Calculated properties

rock-salt scandium antimonide by r²SCAN → conventional cell volume (8 atoms) 203.5 Å³
SrHo2Te4 (P2/m) by r2SCAN+rVV10 → unit-cell volume (Z = 1) 251.0 Å³
In$_2$Ga$_2$N$_3$As (No. 156) by LDA → unit cell volume 125.8 Å³, number of atoms in the cell 8
RhAl$_7$ (No. 123) by r2SCAN+SOC → cell volume V 121.1 Å³, number of formula units Z 1, volume per atom 15.14 Å³
rhombohedral GaLaO3 (R-3c) by r²SCAN → unit cell volume (hexagonal axes, Z = 6) 353.7 Å³
InTlF$_6$ (No. 143) by PET-MAD-S 1.6 (machine-learned potential) (remark: doubtful: it relaxed to a cell whose proportions differ from the given one's by over 8%) → cell volume 359.1 Å³, number of formula units Z 3
CaAg$_2$(CO$_3$)$_2$ (No. 2) by optB86b-vdW → volume of the unit cell 138.3 Å³, number of atoms in the cell 11
MnFeNi$_6$ (No. 123) by PBEsol → unit cell volume 85.76 Å³, number of formula units Z 1
Sm4Mg14Ni3Cd3 (Pm) by r²SCAN → unit cell volume (Z = 1) 533.5 Å³
W$_5$Mn (No. 65) by r²SCAN → volume of the unit cell (12 atoms) 184.9 Å³
CdSbAs (I212121) by r2SCANh → cell volume V 339.1 Å³, number of atoms in the cell 12
Cu2In2S3Te (C2) by MACE-MPA-0+D3(BJ) (machine-learned potential) → unit cell volume (16 atoms) 368.5 Å³
rhombohedral lithium niobate (No. 161) by SevenNet-l3i5 (machine-learned potential) → conventional cell volume (hexagonal axes, Z = 6) 333.5 Å³
Ca$_2$MgPd$_4$Ga$_3$ (No. 115) by PET-OMat-S (machine-learned potential) → volume of the conventional unit cell (10 atoms) 196.5 Å³
tetragonal perovskite barium titanate by PBEsol → volume of the conventional unit cell 63.28 Å³, number of formula units Z 1
Sc3Se4 (R-3m) by r²SCAN → cell volume (hexagonal axes, Z = 3) 496.4 Å³
Ba$_2$Cu$_2$S$_3$O (No. 69) by r²SCAN → unit cell volume (32 atoms) 710.8 Å³
ScSO (No. 64) by PET-MAD-S 1.6+D3(BJ) (machine-learned potential) → cell volume (24 atoms) 331.3 Å³, volume per atom 13.81 Å³
Cd$_2$SeTe (No. 160) by PBE → cell volume V (hexagonal axes) 395.0 Å³, number of formula units Z 3, volume per atom 32.92 Å³
RuNiPtAl$_3$ (No. 12) by PET-OMat-S (machine-learned potential) → unit-cell volume (24 atoms) 322.3 Å³, volume per atom 13.43 Å³
Ba$_2$MgGe$_2$O$_7$ (No. 113) by r2SCAN+rVV10 → volume of the unit cell (24 atoms) 387.4 Å³
divanadium hydride (V$_2$H) (No. 21) by r²SCAN → unit cell volume 58.08 Å³, number of atoms in the cell 6, volume per atom 9.680 Å³
AgCu$_2$Ru$_5$ (No. 8) by PET-OMat-S (machine-learned potential) → unit-cell volume 221.8 Å³, number of atoms in the cell 16
Pd$_3$AgCu$_2$ (No. 164) by PBEsol → volume of the conventional unit cell (Z = 1) 83.48 Å³
ordered AlSe$_{0.25}$S$_{0.75}$ (No. 156) by PBE+D3(BJ) → cell volume V (8 atoms) 177.1 Å³
GeTcO$_4$ (No. 65) by r2SCANh → unit cell volume (Z = 2) 121.4 Å³, volume per atom 10.12 Å³
LaSiGeTaO$_8$ (No. 119) by PBEsol → cell volume V (Z = 2) 293.6 Å³, volume per atom 12.24 Å³
LiLuPtSn (No. 216) by HISS+SOC → unit cell volume (16 atoms) 285.7 Å³, volume per atom 17.86 Å³
BiCo$_2$F$_9$ (No. 5) by r2SCAN+U → cell volume V (24 atoms) 329.5 Å³
Pt$_3$Pd$_6$TlCd$_2$ (No. 12) by HSE12s → unit cell volume (Z = 2) 386.9 Å³
In$_2$Ga$_2$SbAs$_3$ (No. 156) by r²SCAN → unit cell volume (8 atoms) 217.2 Å³
lead diselenide (PbSe$_2$) (No. 140) by PBEsol → unit cell volume 314.0 Å³, number of formula units Z 4, volume per atom 26.17 Å³